Simulation summary

Sc5Ge4 (space group Pnma) by r2SCAN meta-GGA → cell volume V (Z = 4) 713.2 Å³, volume per atom 19.81 Å³